compound & space group & method & net moment without the 4f moments of Tm [μB per formula unit] \\
\hline
TmYb2(BO3)2 & C2/m & r²SCAN & 0.00 \\